First-principles data

We ran r2SCAN+rVV10 on tetragonal K2Yb5Si12 (space group P-4m2, tetragonal) and found that its cell volume (Z = 1) is 388.7 Å³. When rhombohedral ordered VGe0.75Sn0.25 (space group R3m, rhombohedral) is calculated with r²SCAN, the unit cell volume (hexagonal axes, 24 atoms) is 434.7 Å³ and the volume per atom is 18.11 Å³. When orthorhombic Li2LaSbO4 (space group Imma, orthorhombic) is calculated with HSE, the conventional cell volume is 441.5 Å³ and the number of formula units Z is 4. When hexagonal Ti2P4Te (space group P-6m2, hexagonal) is calculated with GGA-PBE, the volume of the conventional unit cell (Z = 1) is 173.1 Å³.